Calculated properties

At the GFN1-xTB (tight binding) level, In3GaN4 [P3m1] shows a cell volume (8 atoms) of 129.1 Å³.
According to PET-OMAD-S (machine-learned potential), Zn$_{4}$CdSSe$_{4}$ [R3m, No. 160] has a unit cell volume (hexagonal axes) of 683.7 Å³ and a number of formula units Z of 3.
At the r²SCAN+U level, CoNb2O6 [Pbcn] shows a cell volume V of 410.4 Å³ and a number of atoms in the cell of 36.
According to TM, AlZn$_{3}$Pd$_{4}$ [I4/mmm, No. 139] (remark: doubtful: the cell isn't fully relaxed) has a cell volume (16 atoms) of 221.4 Å³ and a volume per atom of 13.84 Å³.
According to optB86b-vdW, CsCl-type CaPd has a volume of the unit cell of 42.52 Å³, a number of formula units Z of 1 and a volume per atom of 21.26 Å³.
At the DFT-r2SCAN level, GeMoO$_{4}$ [C2/m, No. 12] shows a unit-cell volume of 243.6 Å³ and a number of atoms in the cell of 24.
According to DFT-PBEsol, IrZr [Pm-3m] has a unit cell volume of 34.79 Å³ and a number of atoms in the cell of 2.
At the DFT-r2SCAN level, AlZn$_{2}$BaSi [Fmm2, No. 42] shows a volume of the unit cell (20 atoms) of 429.1 Å³.
According to DFT-r2SCAN, inverse Heusler GaCoFe$_{2}$ has a volume of the unit cell of 188.0 Å³ and a number of formula units Z of 4.
At the DFT-r2SCAN level, Ti5Rh6In [P2/m] shows a volume of the unit cell of 180.4 Å³, a number of atoms in the cell of 12 and a volume per atom of 15.03 Å³.
At the BLYP level, SrTiZn6Ge3 [P-6] shows a cell volume V of 205.2 Å³ and a number of formula units Z of 1.
At the MACE-MPA-0 (machine-learned potential) level, Al$_{2}$GaScO$_{6}$ [R3, No. 146] shows a cell volume (hexagonal axes) of 293.9 Å³, a number of formula units Z of 3 and a volume per atom of 9.795 Å³.
According to DFT-r2SCAN, Pd$_{2}$Mg$_{3}$Y$_{2}$ [C2/m, No. 12] has a unit cell volume (14 atoms) of 312.2 Å³ and a volume per atom of 22.30 Å³.
At the r²SCAN+rVV10 level, VS$_{2}$ [P31m, No. 157] shows a unit cell volume of 159.3 Å³, a number of formula units Z of 3 and a volume per atom of 17.70 Å³.
According to r²SCAN+rVV10, Zn$_{4}$KP$_{3}$ [R$\bar{3}$m, No. 166] has a cell volume V (hexagonal axes, Z = 3) of 470.9 Å³.
According to DFT-PBEsol, alpha-GeTe has a unit cell volume (hexagonal axes, 6 atoms) of 157.2 Å³.